Simulation summary

In1 Nb4 Zr3 (P4/mmm) / r2SCAN+rVV10 / total magnetic moment: 0.00 μB/formula unit
Ag1 La2 Pd1 (Amm2) / GGA-PBEsol / total spin moment per formula unit: 0.00 μB
NaSrP (Pnma) / r2SCAN meta-GGA / total spin moment: 0.00 μB/formula unit
Zr3Ti2Fe2Pd4Sn5 (P42/nmc) / GGA-PBEsol / magnetic moment: 0.00 μB per formula unit
Ag2 Br6 Pd1 (C2) / r2SCAN meta-GGA / magnetic moment per formula unit: 0.00 μB
L12 PtNi3 / GGA-PBE / magnetic moment per formula unit: 2.51 μB
Sc9B (C2/m) / r2SCAN meta-GGA (remark: the magnetic order is undecided) / magnetic moment: 5.91 μB per formula unit
As1 Ce1 Rh1 (Pnma) / revTPSS / total spin moment: 0.00 μB per formula unit
Cu2 F6 Li1 (C2) / r2SCAN meta-GGA / total spin moment: 0.00 μB/formula unit
Cd1 Gd1 Ge2 Pt1 (I-4m2) / HSE06 hybrid DFT (remark: another spin order may be lower) / total magnetic moment: 7.08 μB/formula unit
La3Co5ZrO14 (P1) / PBE+U (remark: another spin order may be lower) / magnetic moment: 4.00 μB per formula unit
Ac2 Mn1 Ni1 O6 (I4/mmm) / r2SCAN+U / total spin moment per formula unit: 0.00 μB
B1 K1 S3 (P21/c) / r2SCAN meta-GGA / magnetic moment: 0.00 μB/formula unit
O5 Ta2 (I41/amd) / r2SCAN meta-GGA / net magnetic moment: 0.00 μB/formula unit
C1 S2 Si2 (I-4m2) / HSEsol / total magnetic moment: 0.00 μB per formula unit
Fe1 Ir1 (P-6m2) / r2SCAN meta-GGA / magnetic moment: 0.00 μB per formula unit
Br6 Cu1 Li1 Ru1 (R3) / HSE06 hybrid DFT (remark: another spin order may be lower) / total magnetic moment: 2.00 μB/formula unit
Bi12 In3 Mn1 O28 (P1) / r2SCAN meta-GGA (remark: the magnetic order is undecided) / magnetic moment: 2.00 μB per formula unit
F4 O1 Sr1 V1 (Fdd2) / PBE+U (remark: another spin order may be lower) / net magnetic moment: 1.00 μB/formula unit
Bi4 C14 Cs2 Ni3 (P6/m) / r2SCAN meta-GGA (remark: the magnetic order is undecided) / total spin moment: 1.89 μB/formula unit
Ge1 Hf6 (P63/m) / r2SCAN meta-GGA / magnetic moment per formula unit: 0.00 μB
monoclinic TaNi3 / LAK / net moment: 0.00 μB/formula unit
Mn1 Pt1 (P4/mmm) / MS2 (remark: in its own antiferromagnetic order) / magnetic moment per formula unit: 0.00 μB
L12 HfPt3 (Pm-3m) / r2SCAN meta-GGA / magnetic moment: 0.00 μB/formula unit
VCo2Pb (Fm-3m) / GGA-PBEsol (remark: another spin order may be lower) / total magnetic moment per formula unit: 2.93 μB
Al2 Ge1 N4 Zn1 (P-42m) / r2SCAN meta-GGA / total magnetic moment: 0.00 μB per formula unit
Bi2 Eu2 Sr1 (P-3m1) / GGA-PBEsol (remark: another spin order may be lower) / net magnetic moment: 13.99 μB per formula unit
La2 Mn2 O3 S2 (I4/mmm) / optB86b-vdW / total magnetic moment: 0.00 μB per formula unit
MnZnTe2 (P-6m2) / GGA-PBE (remark: another spin order may be lower) / net moment per formula unit: 4.95 μB
L12 TiPt3 (Pm-3m) / r2SCAN meta-GGA / magnetic moment per formula unit: 0.00 μB
Fe4Si (I4/m) / r2SCAN meta-GGA / magnetic moment: 10.03 μB/formula unit
Li2 Mg1 Si1 (F-43m) / r2SCAN meta-GGA / total magnetic moment per formula unit: 0.00 μB